La2YC3O9F3 in Amm2, #38 by DFT-PBEsol => volume 11.7 Å³ per atom